Calculated properties

crystal, space group, method, result
rhombohedral CaSrNF, R3m, r²SCAN, longitudinal e_max 0.80 C m⁻²; maximum longitudinal piezoelectric strain coefficient 11.9 pC/N; largest shear piezoelectric strain coefficient 22.8 pC/N; magnitude of the hydrostatic piezoelectric coefficient d_h 4.1 pC/N; maximum longitudinal piezoelectric voltage coefficient 65.1 mV m/N; max. coupling kt² 3.4 %
cubic ordered CdTe₀.₂₅Se₀.₇₅, P4̄3m, r2SCAN+rVV10 and r2SCAN, longitudinal e_max 0.20 C m⁻²; maximum longitudinal piezoelectric strain coefficient 5.0 pC/N; largest shear piezoelectric strain coefficient 8.6 pC/N; magnitude of the hydrostatic piezoelectric coefficient d_h 0.0 pC/N; maximum longitudinal piezoelectric voltage coefficient 54.2 mV m/N; max. coupling kt² 0.6 %
triclinic V₄O₇F₅, P1, r2SCAN+U and HSE06, longitudinal e_max 2.14 C m⁻²; maximum longitudinal piezoelectric strain coefficient 26.0 pC/N; largest shear piezoelectric strain coefficient 42.1 pC/N; maximum longitudinal piezoelectric voltage coefficient 190 mV m/N; max. coupling kt² 36.1 %; peak electromechanical coupling k² of the shear thickness mode 32.6 %
monoclinic SnEuF₇, P2₁, r2SCAN and HSE06, longitudinal e_max 0.33 C m⁻²
monoclinic RuFeLaSrO₆, Pc, r2SCAN+U and HSE06, longitudinal e_max 0.41 C m⁻²; maximum longitudinal piezoelectric strain coefficient 1.9 pC/N; largest shear piezoelectric strain coefficient 2.8 pC/N; magnitude of the hydrostatic piezoelectric coefficient d_h 1.3 pC/N; maximum longitudinal piezoelectric voltage coefficient 7.6 mV m/N; max. coupling kt² 0.2 %
triclinic GaPSe₂S₂, P1, r2SCAN+rVV10 and r2SCAN, longitudinal e_max 0.09 C m⁻²; maximum longitudinal piezoelectric strain coefficient 2.9 pC/N; largest shear piezoelectric strain coefficient 8.4 pC/N; magnitude of the hydrostatic piezoelectric coefficient d_h 2.8 pC/N; maximum longitudinal piezoelectric voltage coefficient 38.7 mV m/N; max. coupling kt² 0.3 %
monoclinic BiGdO₃, Cm, r2SCAN and HSE06, longitudinal e_max 1.55 C m⁻²; maximum longitudinal piezoelectric strain coefficient 23.0 pC/N; largest shear piezoelectric strain coefficient 37.1 pC/N; magnitude of the hydrostatic piezoelectric coefficient d_h 7.4 pC/N; maximum longitudinal piezoelectric voltage coefficient 125 mV m/N; max. coupling kt² 12.4 %
α-SnMnLi₂S₄, -, r2SCAN and HSE06, longitudinal e_max 0.32 C m⁻²; maximum longitudinal piezoelectric strain coefficient 7.2 pC/N; largest shear piezoelectric strain coefficient 10.6 pC/N; magnitude of the hydrostatic piezoelectric coefficient d_h 0.5 pC/N; maximum longitudinal piezoelectric voltage coefficient 106 mV m/N; max. coupling kt² 2.1 %